According to GW (G0W0@r2SCAN), calcite-type VBO3 [R-3c] has a distance between the two spins' valence tops of 2.98 eV, a distance between the two spins' conduction bottoms of 1.33 eV, a quasiparticle weight at valence top of 0.64 and a quasiparticle weight at conduction bottom of 0.64.